Calculated properties

SevenNet-0 (machine-learned potential) gives TiGaSi in Cmcm, #63 (+2.4% (001) biaxial strain) a minimum optical phonon frequency ω<sub>min</sub> at the Γ point (imaginary modes negative) of 57.89 cm^-1.
r2SCAN+rVV10 gives BaBr<sub>3</sub> in P2<sub>1</sub>/m, #11 an unscreened Drude plasma energy of 3.73 eV, a smallest principal Drude plasma energy ħω_p of 0.02 eV, an energy of the lowest plasmon mode of 3.47 eV, an onset of interband transitions of 6.11 eV, a spectral width of the transmission window above the plasmon of 2.65 eV and a −Re(ε)/Im(ε) at a wavelength of 633 nm of 0.13.
DFT-r2SCAN gives ZrOsP in P-62m, #189 a reflectivity (450 nm) of 51 %, a reflectivity (550 nm) of 50 %, a reflectivity (633 nm) of 49 % and a reflectivity (650 nm) of 49 %.
DFT-r2SCAN predicts that CrAu14Sb in Amm2 has a N(E<sub>F</sub>) with SOC of 0.31 per eV per atom.